Ag$_{2}$SiP$_{2}$ [I-42d, #122] / r2SCAN meta-GGA / silver electric field gradient (V$_{zz}$) 14.4 ×10²¹ V/m² / η of the EFG at Ag 0.03 / silicon electric field gradient (V$_{zz}$) 1.91 ×10²¹ V/m² / η of the EFG at Si 0.00 / phosphorus electric field gradient (V$_{zz}$) -2.91 ×10²¹ V/m² / η of the EFG at P 0.96
MnS2 [R-3m] / r²SCAN+rVV10 / Mn–S nearest-neighbor distance 2.34 Å